Calculated properties

Q: What does r2SCAN meta-GGA give for the lanthanum cobalt silicide LaCoSi2 (space group Cmcm)?
A: The D_calc is 5.88 g cm⁻³, the atomization energy per atom is 5.18 eV per atom and the electronic DOS g(EF) is 0.489 per eV per atom.

Task: estimate the r²SCAN linear response, Monte Carlo result for NaFeAs (space group P4/nmm) (transition: Néel).
Answer: T_N (linear response) 169 K
In the lab, NaFeAs (P4/nmm) shows a Néel temperature of 41 K (111 type, spin-density-wave transition).

Task: estimate the r2SCAN meta-GGA result for LiRaF3 (space group Pm-3m).
Answer: volume 14 Å^3/atom

Q: What does r2SCAN meta-GGA give for rock-salt BN?
A: The formation energy per atom is 0.6 eV per atom.
Experiment gives BN (hexagonal, P63/mmc) a formation enthalpy of -60.7 kcal/mol (298 K, combustion calorimetry).

Task: estimate the PBEsol with the coupling to phonons result for intermetallic LaPdTl (space group P-62m).
Answer: electronic specific heat coefficient γ 10.22 mJ/(mol K²)

Q: What does r2SCAN meta-GGA give for delafossite AgScO2?
A: The conduction-band density of states effective mass is 0.79 m_e, the m*e along the lightest axis is 0.31 m_e, the m*e along the heaviest axis is 1.33 m_e, the energy of the next band above the CBM at the same k-point, relative to the CBM is 2.15 eV, the hole density-of-states effective mass is 4.05 m_e and the hole effective mass in the lightest direction is 0.82 m_e.

Q: What does DFT (PBE) give for the molybdenum osmium silicide MoOsSi (space group Pnma) (no spin)?
A: The D_calc is 12.09 g cm⁻³, the atomization energy per atom is 6.69 eV per atom and the electronic DOS g(EF) is 0.79 per eV per atom.

Task: estimate the PET-OMAD-S (machine-learned potential) result for CaMg3S4 (space group Pm-3m).
Answer: transverse acoustic velocity vT in polycrystalline form 4.281 km/s and θD^el 531.3 K

Q: What does DFT (PBEsol) give for the calcium iron phosphide CaFe2P2 (space group I4/mmm)?
A: The magnetic moment is 0.0 μ_B/atom.

Q: What does r²SCAN+U give for the copper vanadium fluoride CuVF6 (space group P-1)?
A: The calculated energy gap is 1.2 eV.

Q: What does PBEsol+SOC give for hcp Cd (+4.5% shear strain between [0001] and [11-20])?
A: The density of electronic states g(E) within roughly 0.2 eV on either side of the Fermi level is 0.241 states/eV per atom and the Fermi velocity averaged over the Fermi surface is 12.82 10⁵ m/s.

Task: estimate the DFT (PBEsol) result for a neutral Sb-on-Mg antisite in MgSb2O6 (space group P42/mnm) (36-atom cell).
Answer: mean radial shift ⟨Δr⟩ of the defect's first neighbours (negative if inward) 0.097 Å and maximum atomic displacement in the host lattice 0.143 Å

Q: What does r²SCAN+rVV10 give for LiMg5NiMnO8 (space group Immm)?
A: The volume is 9 Å^3/atom.

Q: What does HSE06 hybrid DFT give for the strontium lanthanum aluminum oxide SrLaAlO4 (space group I4mm)?
A: The calculated energy gap is 4.6 eV.

Task: estimate the MACE-MPA-0 (machine-learned potential) result for intermetallic Hf2CuAl3 (space group Cm).
Answer: B0 121 GPa

Q: What does r²SCAN+U give for Ba2CrTcO6 (space group P63mc)?
A: The largest local moment is 2.27 μB, the saturation magnetic polarisation Js is 0.09 T, the magnitude of the spin polarisation of the Fermi-level density of states is 100 % and the energy of the lowest non-ferromagnetic order relative to the ferromagnetic state is -148 meV per magnetic atom.